{"compound": "ordered W0.75Mo0.25S2", "space_group": "Pmm2", "system": "bromine replacing sulfur (site 2 of 4), substituted fraction x = 1/16", "method": "r²SCAN+rVV10", "remark": "doubtful", "net spin magnetisation per cell [μB]": 0.308, "maximum site-projected spin moment [μB]": 0.067}
{"compound": "ordered KO3Br0.5Cl0.5", "space_group": "R3m", "system": "neutral chlorine monovacancy, supercell of 70 atoms", "method": "DFT (PBEsol)", "net spin magnetisation per cell [μB]": 1, "maximum site-projected spin moment [μB]": 0.269}
{"compound": "ordered Hf0.25Zr0.25Ti0.5Se2", "space_group": "Pm", "system": "neutral selenium monovacancy (site 4 of 8), supercell of 24 atoms", "method": "DFT (PBEsol)", "remark": "doubtful", "net spin magnetisation per cell [μB]": 0.102, "maximum site-projected spin moment [μB]": 0.135}
{"compound": "Tl3VSe4", "space_group": "I-43m", "system": "As substituting for Se, 1 in 16", "method": "DFT (PBEsol)", "net spin magnetisation per cell [μB]": 1.002, "maximum site-projected spin moment [μB]": 0.170}
{"compound": "SiO2", "space_group": "Imma", "system": "neutral silicon monovacancy, supercell of 36 atoms", "method": "DFT (LDA)", "net spin magnetisation per cell [μB]": 4, "maximum site-projected spin moment [μB]": 0.851}
{"compound": "delafossite CuInO2", "system": "neutral indium monovacancy, supercell of 28 atoms", "method": "revPBE+D3(BJ)", "net spin magnetisation per cell [μB]": 3.002, "maximum site-projected spin moment [μB]": 0.256}
{"compound": "ordered In0.4Ga0.2Al0.4P", "space_group": "Cm", "system": "neutral native aluminum interstitial, supercell of 30 atoms", "method": "SCAN", "remark": "doubtful", "net spin magnetisation per cell [μB]": 0.106, "maximum site-projected spin moment [μB]": 0.008}
{"compound": "ordered SnS1.75Se0.25", "space_group": "R3m", "system": "gallium replacing tin (next to 6 S), substituted fraction x = 1/8", "method": "DFT (PBEsol)", "remark": "doubtful", "net spin magnetisation per cell [μB]": 0.409, "maximum site-projected spin moment [μB]": 0.055}
{"compound": "BaZrO3", "space_group": "Cmmm", "system": "neutral barium monovacancy, (110)-oriented, in-plane biaxial strain of +0.8%, supercell size 30 atoms", "method": "DFT (PBE)", "remark": "doubtful: the moment doesn't fit the electron count, so bands are partly filled on this k-mesh", "net spin magnetisation per cell [μB]": 1.576, "maximum site-projected spin moment [μB]": 0.133}
{"compound": "Al2SeS", "system": "Cd substituting for Al (next to 1 Al and 3 S) in a sheet, 7.14% Cd", "method": "RPBE", "net spin magnetisation per cell [μB]": 1, "maximum site-projected spin moment [μB]": 0.086}
{"compound": "ordered Zr0.25Ti0.75O2", "space_group": "Pm", "system": "niobium replacing titanium (site 3 of 3), substituted fraction x = 1/6", "method": "DFT (PBEsol)", "remark": "doubtful", "net spin magnetisation per cell [μB]": 0.333, "maximum site-projected spin moment [μB]": 0.063}
{"compound": "Sr2TiSnO6", "space_group": "I4/m", "system": "niobium replacing titanium, substituted fraction x = 1/4", "method": "DFT (PBE)", "remark": "doubtful", "net spin magnetisation per cell [μB]": 0.288, "maximum site-projected spin moment [μB]": 0.074}